First-principles data

[r2SCAN meta-GGA] tetragonal BaAu2 (No. 141): volume of the unit cell (12 atoms) = 349.2 Å³